Calculated properties

Compound & Space group & Method & Hull distance [meV/atom] & Cohesive energy of the solid [eV per atom] & DOS(EF) [per eV per atom] & Unrenormalized Sommerfeld coefficient γ0 [mJ/(mol K²)] & ρ [g/cm3] \\
\hline
LaMg2Zn2In2 & R-3m & DFT-r2SCAN & 36 & 2.51 & 0.24 & 3.99 & 5.55 \\